formula, symmetry, system, method, zero phonon line (hole capture at charge 0) [eV], relaxation energy (hole capture at charge 0) [eV], mean phonon energy (hole capture at charge 0) [meV], lower bound on the Huang Rhys factor (hole capture at charge 0), classical barrier to nonradiative capture (hole capture at charge 0) [eV]
Ba3ZnON2, No. 123, substitutional aluminum impurity at the zinc site, r2SCAN with HSE06 band edges, 1.05, 0.61, 47, 12.9, 0.08